Within DFT-r2SCAN, Li4Ta3NbO12 in R3 is found to have an explicit (electron-phonon) part of the temperature derivative of the energy gap at 300 K of -0.96 meV/K, an electron-phonon zero-point renormalization of the band gap (fixed lattice) of -664 meV and a phonon-induced band gap shift at 300 K (fixed lattice, including zero-point motion) of -829 meV. monoclinic Ga$_4$SiO$_8$ in #12 was studied in DFT-r2SCAN, where its implicit (volume expansion) part of the temperature derivative of the energy gap at 300 K equals -0.17 meV/K, its lattice expansion contribution to the zero-point renormalization of the band gap equals -72 meV and its lattice-expansion term of the band-gap renormalisation at 300 K equals -96 meV.